DFT results

When interstitial H neighboring a Na dopant on a Cd site in sphalerite-type CdTe is calculated with DFT-HSE06 (remark: shallow levels aren't counted), the only stable charge state is 0 e.

We ran DFT-HSE06 on a F dopant on an O site neighboring a F dopant on an O site in rutile SnO2 (space group No. 136) (remark: shallow levels aren't counted) and found that its only stable charge state is 2 e.